[PET-OMAD-S (machine-learned potential)] Na3BrI2 (space group Imm2, #44): cell volume V (Z = 2) = 488.6 Å³, volume per atom = 40.72 Å³
[r2SCAN+rVV10] Sr2SnWO6 (space group R-3, #148): unit cell volume (hexagonal axes, 240 atoms) = 3317 Å³
[r2SCAN+rVV10] HfP2O6F2 (space group P-3m1, #164): cell volume V = 146.1 Å³, number of atoms in the cell = 11
[r2SCAN] Ca4Pd3PtIn2 (space group P1): volume of the conventional unit cell = 228.4 Å³, number of atoms in the cell = 10
[PBE] CsRbPb2Cl6 (space group P4/mmm): unit cell volume (10 atoms) = 378.8 Å³, volume per atom = 37.88 Å³
[LDA] CuPt-ordered Ga2AsSb: conventional cell volume (hexagonal axes) = 299.3 Å³, number of formula units Z = 3, volume per atom = 24.94 Å³
[PBE] NbF5 (space group C2/m) (remark: it relaxed far from the starting structure): volume of the unit cell = 954.2 Å³, number of atoms in the cell = 48
[r2SCAN] Sr2Mn4GeP3 (space group P3m1, #156): unit cell volume (10 atoms) = 215.3 Å³
[r2SCAN] ScYO3 (space group P2_1/m, #11): unit cell volume = 139.8 Å³, number of formula units Z = 2
[r2SCAN] Hf2Bi2N (space group P-3m1, #164): unit cell volume (5 atoms) = 109.6 Å³
[r2SCAN+U] AgVTeO5 (space group P21/c): cell volume V (Z = 4) = 445.4 Å³
[r2SCAN+rVV10] Nb2Se (space group C2/m): volume of the unit cell = 445.4 Å³, number of atoms in the cell = 24
[PBEsol] Cu2HgSnO4 (space group I-42m, #121): volume of the conventional unit cell (Z = 2) = 219.2 Å³
[r2SCAN+rVV10] Mg3ZnTe4 (space group P-43m, #215): unit-cell volume = 256.3 Å³, number of formula units Z = 1, volume per atom = 32.04 Å³
[r2SCAN] CsThAu4 (space group P6/mmm, #191): cell volume = 343.9 Å³, number of atoms in the cell = 12
[PBEsol] HfTaNi6 (space group P-6m2, #187): volume of the conventional unit cell = 96.88 Å³, number of atoms in the cell = 8
[r2SCAN+rVV10] caustic soda (NaOH) (space group Pnma, #62): unit-cell volume (12 atoms) = 113.9 Å³
[rVV10] palladium(IV) fluoride (PdF4) (space group Cmce, #64): conventional cell volume = 248.6 Å³, number of atoms in the cell = 20
[PET-MAD-S 1.6 (machine-learned potential)] ZrSe2 (space group I-42d): unit cell volume (Z = 4) = 404.1 Å³
[CHGNet 0.3.0 (machine-learned potential)] Ca2Bi (space group I4/mmm, #139): volume of the conventional unit cell (12 atoms) = 413.2 Å³, volume per atom = 34.44 Å³
[optB88-vdW] Pb2TiZrO6 (space group Pmm2, #25): volume of the conventional unit cell = 139.9 Å³, number of formula units Z = 1
[PBEsol] MoAg4 (space group I4/m, #87): cell volume = 165.2 Å³, number of atoms in the cell = 10
[revPBE+D3(BJ)] B1 aluminium nitride: conventional cell volume (8 atoms) = 63.84 Å³
[r2SCAN] Ti6C3N2 (space group C2/m, #12): unit-cell volume (22 atoms) = 237.0 Å³
[PET-OMat-S (machine-learned potential)] ScFe (space group Pm-3m, #221): unit cell volume = 30.21 Å³, number of formula units Z = 1, volume per atom = 15.11 Å³
[PBE] Cu2GaAlO4 (space group P-3m1, #164): unit-cell volume = 86.73 Å³, number of atoms in the cell = 8
[r2SCAN+rVV10] HfZrTiSe6 (space group P312): unit-cell volume = 219.2 Å³, number of formula units Z = 1
[WC] Ga2AlAs3 (space group I-4m2): volume of the conventional unit cell = 277.8 Å³, number of formula units Z = 2
[r2SCAN+rVV10] Cs2Ag2TiSe4 (space group C222, #21): unit-cell volume (18 atoms) = 541.3 Å³
[HSE06] LaN2 (space group P-1, #2): conventional cell volume (6 atoms) = 87.78 Å³, volume per atom = 14.63 Å³
[LDA] TiNi2Sb (space group Fm-3m, #225): unit cell volume (Z = 4) = 215.5 Å³, volume per atom = 13.47 Å³
[r2SCAN+rVV10] Cd12Zn4TeSe15 (space group R3m, #160): unit-cell volume (hexagonal axes, 96 atoms) = 2604 Å³